First-principles data

compound; space group; case; theory; remark; result
MgZnNiF6; P-31c; -; r²SCAN+U; -; "energy above the convex hull 41 meV per atom; density ρ 4.43 g cm⁻³"
SiCNO glass (atomic ratio Si:C:N:O = 26:53:14:7, density 2.955 g/cm³); -; -; r²SCAN+rVV10; a learned potential made the glass; "harmonic heat capacity at 100 K 0.154 J/(g K); harmonic heat capacity at 150 K 0.305 J/(g K); harmonic heat capacity at 200 K 0.455 J/(g K); harmonic heat capacity at 250 K 0.593 J/(g K); harmonic heat capacity at 300 K 0.716 J/(g K); harmonic heat capacity at 400 K 0.912 J/(g K)"
MgBr2 on MoTe2; -; -; HSE06 with r²SCAN's spin-orbit shift; -; "computed energy gap of MoTe2 1.37 eV; computed energy gap of MgBr2 5.90 eV"
Rb3SbS3; P213; -; r²SCAN+rVV10 and r²SCAN; -; "α_e 5.01; E_b (electron polaron) 101 meV; hole Fröhlich coupling constant 13.8; averaged LO-phonon energy E_LO 19 meV"
Mg2SiTe4; I-42m; -; AM05; doubtful: it includes the strain energy of another functional's geometry; formation energy per atom -0.4 eV per atom
ordered Mg0.5Zn0.5Se; P3m1; conduction electrons; HSE06 with spin–orbit coupling; -; "Seebeck coefficient at 300 K and a carrier concentration of 1e+18 cm⁻³ -264 μV/K; Seebeck coefficient at 300 K and a carrier concentration of 1e+19 cm⁻³ -100 μV/K; Seebeck coefficient at 300 K and a carrier concentration of 1e+20 cm⁻³ -26 μV/K"
Ag2SiP2; I-42d; electrons; HSE06 with spin–orbit coupling; -; "Seebeck coefficient at 900 K and a carrier concentration of 1e+18 cm⁻³ -369 μV/K; Seebeck coefficient at 900 K and a carrier concentration of 1e+19 cm⁻³ -272 μV/K; Seebeck coefficient at 900 K and a carrier concentration of 1e+20 cm⁻³ -101 μV/K"
CoAl(110)/Al2O3(100) (β-gallia type) interface; -; -; r²SCAN+rVV10; this method failed a lab check: a work of adhesion's change between two substrates; "interfacial work of separation 0.47 J/m2; work of adhesion (limited to the metal's work of cohesion) 0.47 J/m2; equilibrium contact angle 145 °"